compound & symmetry & method & remark & result \\
\hline
amorphous Si60La40 oxide & - & r²SCAN+rVV10 & a learned potential made the glass & optical dielectric constant 3.07; static dielectric constant 13.0 \\
LaOSe & Cmce & r2SCAN & - & closest Se–Se contact distance 2.39 Å; minimum La–O interatomic distance 2.41 Å \\
Nb12Sb7Te21 & R3m & r2SCAN & - & modulus of elasticity in shear 67 GPa; modulus of elasticity in tension 164 GPa \\
RbPdPS$_4$ & I4/mcm & r²SCAN+rVV10 & - & energy spacing of the two uppermost valence bands 0.23 eV \\
Sc4RhPd2Au & R-3m & r2SCAN & - & occupation n_3d per Sc atom 1.8; band center ε_3d − E$_F$ of occupied Sc states -2.44 eV; occupation n_4d per Rh atom 8.4; band center ε_4d − E$_F$ of occupied Rh states -2.74 eV; occupation n_4d per Pd atom 9.3; band center ε_4d − E$_F$ of occupied Pd states -3.63 eV \\
BaPd3Ga2 & P6/mmm & HSE06 & - & incompressibility 94 GPa \\
Ba$_2$Pt$_3$InGa$_4$ & P-4m2 & r2SCAN & - & mean atomic volume 22.0 Å³ per atom \\
Au$_6$In & P4/mmm & r2SCAN & - & average interband contribution to Im(ε) in the 800–2500 nm range 50 \\
Ga$_8$Ge & Fmmm & r2SCAN & elastically unstable & density ρ 6.41 g cm⁻³ \\
CuScSnSe$_3$ & P2$_1$/m & r²SCAN shifted to the HSE06 gap & - & 589 nm refractive index along an indicatrix axis inclined at 53° to a 3.76; n (λ = 589 nm, E at 36° to c) 3.92; n$_b$(589 nm) 4.01 \\
Nb in contact with Ge(110) & - & r2SCAN & - & interfacial energy σ 0.385 J/m^2 \\
TlSnF$_7$ & P2$_1$/c & r2SCAN & - & occupation n_5p per Sn atom 0.7; barycentre of the filled part of the Sn 5p band referenced to the valence band edge E$_v$ -2.80 eV; occupation n_2p per F atom 5.6; barycentre of the filled part of the F 2p band referenced to the valence band edge E$_v$ -1.26 eV \\